Calculated properties

r2SCAN gives Ta4NiB (space group No. 124) a N(EF) including spin-orbit coupling of 0.45 per eV per atom and a cohesion energy calculated with SO coupling of 7.21 eV/atom.
r2SCAN predicts that LaYb2N3 (space group No. 166) has an E_form of -1.51 eV/atom.
r2SCAN gives the (121) surface of Zr3P (space group Pnma) an E_surf of 1.90 J m-2.
r²SCAN+rVV10 with HSE06 band edges predicts that the ErMg(100) (Pm-3m)/Sb2S3(100) (Pnma) interface (remark: this method failed a lab check: a barrier's change between two metals on one substrate; 4f levels left out) has an electron barrier height of 1.14 eV and a hole barrier height of 0.64 eV.
r²SCAN with HSE06 band edges gives a substitutional yttrium impurity at the calcium site (Y_{Ca}) in cotunnite-type calcium difluoride an emission FWHM at 300 K for hole capture in charge state 0 of 0.86 eV.
r2SCAN predicts that Ca2RuRhSi2 (space group No. 115) has a bare conduction-electron plasma energy Ep of 2.85 eV, a minimum Drude plasma frequency over polarization directions of 2.19 eV, a first (lowest) plasmon energy of 16.02 eV, a total solar absorptance of an opaque surface of 51 %, a visible transmittance T_vis at a film thickness of 10 nm of 33 % and a width of the hyperbolic frequency range of 0.00 eV.
r2SCAN predicts that Hf2TiNbO (space group P4/mmm) has a spin polarisation at the Fermi level of 15 %.
r²SCAN + spin-orbit coupling gives MoFeNi14 (space group P4/mmm) a spin-only saturation magnetization μ₀M_s of 0.73 T.
HSE06 predicts that Be2SnAs3 (space group Cc) has a theoretical band gap in the presence of spin-orbit coupling of 0.00 eV.
r2SCAN predicts that La3(TeO6)(BO3) (space group P63) (at 600 K) has an intragrain lattice thermal conductivity along a for a grain size of 100 nm of 1.2 W/(m K), a lattice contribution to the thermal conductivity along b within one grain of size 100 nm of 1.2 W/(m K) and a lattice thermal conductivity κL of an individual 100 nm crystallite along the c axis of 1.6 W/(m K).
r2SCAN gives Nb3V2Mo3 (space group No. 71) a n(Nb 4d) per atom summed over filled states of 4.2, a Nb 4d-band center vs. EF (occupied states) of -2.12 eV, a n(V 3d) per atom summed over filled states of 3.9, a V 3d-band center vs. EF (occupied states) of -1.38 eV, a n(Mo 4d) per atom summed over filled states of 5.3 and a Mo 4d-band center vs. EF (occupied states) of -2.07 eV.
r2SCAN predicts that Au2Cu2O3 (space group No. 141) (lattice parameters set to Ag2Cu2O3 values) (remark: doubtful) has a net magnetization of 0.28 μ_B/atom.
r²SCAN+rVV10 and r²SCAN predicts that CuInGeSe4 (space group No. 82) has a highest electromechanical coupling k² in the thickness-shear mode of 1.6 %, a max. e31,f (clamped film) of 0.27 C/m2 and a maximum thin-film energy harvesting figure of merit of 0.7 GPa.
r²SCAN+U gives Tl2Co(SO4)2·6H2O (space group No. 14) a density of 3.78 g cm⁻³.
PBEsol predicts that a SrCaAg(001) slab (space group No. 12) (film thickness 7.2 Å) has a work function Φ of 2.75 eV.
PBEsol gives rutile iron difluoride an E_form of -1.86 eV/atom. Experiment gives it a formation enthalpy of -711.3 kJ/mol (298 K).
SCAN predicts that a neutral tellurium vacancy defect (Vac_{Te}) (next to 1 Ga and 5 In) in In2GaTe2Se (space group No. 107) (30-atom supercell) has a density of states within about 0.4 eV of the Fermi energy of 0.318 states/eV per atom.
r²SCANh predicts that double perovskite caesium sodium bismuth chloride has a theoretical min. direct gap of 4.95 eV.
r2SCAN gives Y4Nb2In3C3 (space group C2/c) an E_form of -0.59 eV/atom.
r2SCAN gives La5Cu2Au5 (space group No. 12) a closest Cu–Au contact distance of 2.59 Å, an Au–Au nearest-neighbor distance of 3.03 Å, a closest La–Cu contact distance of 3.08 Å and a closest La–Au contact distance of 3.10 Å.
r2SCAN gives SrMgZnF6 (space group No. 163) an in-plane electron effective mass m*ab of 0.55 m₀ and an effective electron mass in the c direction of 0.58 m₀.
r2SCAN predicts that Sr2ScPt4Al3 (space group No. 115) has a width of the hyperbolic frequency range of 0.00 eV and an average interband contribution to Im(ε) in the 800–2500 nm range of 35.
r2SCAN predicts that Ba6Au3Bi (space group No. 11) has an atomic volume of 43.0 Å3/atom.
r²SCAN+rVV10 predicts that Rb4ClF3 (space group No. 65) has an E_form of -2.71 eV/atom.
PBEsol+DMFT predicts that Co3PtCu (space group No. 160) (P = 10 GPa) has a highest long-lived on-site d-electron moment in the paramagnetic (PM) phase of 1.137 Bohr magnetons, a largest instantaneous d-shell moment m_inst of 1.717 Bohr magnetons and a m*/m_band of 2.589.
PET-OMAD-S (machine-learned potential) predicts that Ag5Au2 (space group No. 12) (+1% equibiaxial strain in (100)) has an elastic strain energy of 1.498 meV per atom and a mean in-plane normal stress in the tension-positive convention of 1.428 GPa.
r²SCAN+D3(BJ) gives HfTi2Te6 (space group No. 162) (+1.2% equibiaxial strain in (0001)) (remark: doubtful: the average over energy may be far from the value at the Fermi level itself, and can even change the other way) a density of states within about 0.2 eV of the Fermi energy of 0.404 states/eV per atom.
r²SCAN + spin-orbit coupling gives conduction-band electrons in BaSrAuN (space group No. 63) (remark: The undoped crystal's own electrons and holes change the coefficient by 10 μV/K or more up to 10¹⁸ per cm³ at 300 K, up to 10²⁰ at 600 K and up to 10²⁰ at 900 K, and the second set's often at heavier doping and lower temperature too. Those values hang on the gap, and on giving electrons and holes the same relaxation time. r2SCAN usually makes a gap too narrow) a thermoelectric power (TEP) at 900 K with doping of 1e+18 per cubic centimetre of -94 uV/K, a thermoelectric power (TEP) at 900 K with doping of 1e+19 per cubic centimetre of -102 uV/K, a thermoelectric power (TEP) at 900 K with doping of 1e+20 per cubic centimetre of -150 uV/K and a thermoelectric power (TEP) at 900 K with doping of 1e+21 per cubic centimetre of -72 uV/K.
Boltzmann equation in the hybrid HSE06 gives double perovskite strontium copper tellurate (remark: without scattering by spins) a ratio of κL along the most conductive direction to that along the least conductive at 300 K (Boltzmann transport, HSE06) of 1.28, a smallest principal value of the HSE06 BTE lattice thermal conductivity tensor at 300 K of 1.76 W/(m K) and an orientation-averaged phonon thermal conductivity at 300 K calculated with the HSE06 hybrid functional of 2.1 W/(m K).
r2SCAN predicts that Al5As3Bi2 (space group No. 160) has a min. optical phonon freq. at Γ (imag. as negative) of 31.50 cm-1.
r2SCAN gives BaGeN2 (space group No. 64) a n(N 2p) per atom summed over filled states of 4.5 and a nitrogen 2p band centre (filled states only, valence band top at zero) of -2.05 eV.
r²SCAN+rVV10 predicts that a C4H14MnN8O6(010) slab (space group No. 2) (terminated by O (out of HO), with H (out of HO) and H beneath) has an average surface stress (fxx + fyy)/2 (positive in tension) of 0.4 N/m.